Compound; Space group; Theory; Cell volume (Z = 2) [Å³]
Ba3Fe10SnO20; C2/m, monoclinic; r2SCAN+U; 962.2